{"formula": "La2ZnGa", "sg": "No. 123", "xc": "r²SCAN", "unit-cell volume (4 atoms) [Å³]": 107.0}
{"formula": "HgBr", "sg": "No. 139", "xc": "PET-OMAD-S+D3(BJ) (machine-learned potential)", "unit-cell volume [Å³]": 220.3, "number of atoms in the cell": 8, "volume per atom [Å³]": 27.54}
{"formula": "Mo2Al", "sg": "No. 164", "xc": "vdW-DF2", "unit-cell volume [Å³]": 49.08, "number of formula units Z": 1, "volume per atom [Å³]": 16.36}
{"formula": "Y2SiC2N6", "sg": "C2/m", "xc": "PBEsol", "unit-cell volume [Å³]": 285.3, "number of atoms in the cell": 22}
{"formula": "SrBi3", "sg": "I4/mmm", "xc": "r²SCAN", "unit-cell volume (16 atoms) [Å³]": 521.3}
{"formula": "FeCoPtNi", "sg": "No. 47", "xc": "PBEsol", "unit-cell volume (Z = 1) [Å³]": 47.65}
{"formula": "calcite-type InBO3", "sg": "No. 167", "xc": "LDA", "unit-cell volume (hexagonal axes) [Å³]": 307.7, "number of formula units Z": 6, "volume per atom [Å³]": 10.26}
{"formula": "Zr3NbTi2Ge4", "sg": "No. 38", "xc": "PET-MAD-S 1.6 (machine-learned potential)", "unit-cell volume [Å³]": 357.7, "number of atoms in the cell": 20}
{"formula": "Ca4Cu8SiGeAs6", "sg": "No. 121", "xc": "r²SCAN", "unit-cell volume [Å³]": 690.1, "number of atoms in the cell": 40, "volume per atom [Å³]": 17.25}
{"formula": "CdSe", "sg": "No. 194", "xc": "PBEsol", "unit-cell volume [Å³]": 90.85, "number of formula units Z": 2, "volume per atom [Å³]": 22.71}
{"formula": "GaAlB2N4", "sg": "P3m1", "xc": "PET-MAD-S 1.6 (machine-learned potential)", "unit-cell volume [Å³]": 67.16, "number of formula units Z": 1}
{"formula": "SrPtH4", "sg": "No. 71", "xc": "r2SCAN-L", "unit-cell volume [Å³]": 147.1, "number of formula units Z": 2}
{"formula": "Cs2KMoBrF5", "sg": "No. 107", "xc": "GAM", "unit-cell volume (20 atoms) [Å³]": 500.0}
{"formula": "Re3Co5", "sg": "No. 25", "xc": "PET-OMat-S (machine-learned potential)", "unit-cell volume (Z = 1) [Å³]": 100.2}
{"formula": "TiMo", "sg": "Fd-3m", "xc": "PBEsol+SOC", "unit-cell volume [Å³]": 247.2, "number of atoms in the cell": 16}
{"formula": "Mg4Au3Ga", "sg": "P4/mmm", "xc": "PBEsol", "unit-cell volume (8 atoms) [Å³]": 140.9}
{"formula": "CoNi5S8", "sg": "No. 216", "xc": "SevenNet-l3i5 (machine-learned potential)", "unit-cell volume [Å³]": 832.8, "number of atoms in the cell": 56}
{"formula": "In6Se5S", "sg": "No. 8", "xc": "PBE+D3(BJ)", "unit-cell volume [Å³]": 611.3, "number of atoms in the cell": 24, "volume per atom [Å³]": 25.47}
{"formula": "In2GaAlSb2As2", "sg": "No. 8", "xc": "PBE", "unit-cell volume [Å³]": 476.9, "number of formula units Z": 2}
{"formula": "chalcopyrite AgGaS2", "sg": "I-42d", "xc": "r²SCAN", "unit-cell volume (Z = 4) [Å³]": 343.9}
{"formula": "Fe2Rh6AlGa3", "sg": "No. 107", "xc": "PBEsol", "unit-cell volume [Å³]": 316.7, "number of atoms in the cell": 24}
{"formula": "LuAu2", "sg": "No. 139", "xc": "LDA", "unit-cell volume [Å³]": 113.0, "number of formula units Z": 2}
{"formula": "ZnCoCl4", "sg": "No. 20", "xc": "r2SCAN+U+rVV10", "unit-cell volume (Z = 4) [Å³]": 585.6}
{"formula": "CsSCN", "sg": "No. 62", "xc": "rVV10", "unit-cell volume (16 atoms) [Å³]": 407.2, "volume per atom [Å³]": 25.45}